orthorhombic PtMoSi [#62] by r2SCAN meta-GGA → electronic DOS at the Fermi energy 0.41 per eV per atom
cubic B4AsP3 [#215], temperature: 300 by Boltzmann equation in r2SCAN → average κL (r2SCAN, 300 K) 334.9 W/(m K), lattice thermal conductivity along the least conductive direction at 300 K (BTE, r2SCAN) 334.90 W/(m K), highest-to-lowest directional ratio of lattice thermal conductivity κl at 300 K obtained by solving the BTE with r2SCAN force constants 1.00, mean relative spectral width of the phonon modes at 300 K from Boltzmann transport theory at the r²SCAN level 0.14 %, relative coherence contribution to the lattice thermal conductivity at 300 K (BTE, r2SCAN) 0.12 %
cubic Cs3PS4 [#217] by AM05 → cell volume per atom 37.2 Å³/atom
cubic Zn4MnZr [#216], neutral Mn vacancy defect (Vac_Mn), supercell of 24 atoms by r2SCAN+rVV10 → N(E) within ~0.4 eV of EF 0.545 states/eV per atom, electron spin polarization in an energy window around EF -22.10 %, largest local spin magnetic moment μ_spin 3.631 Bohr magnetons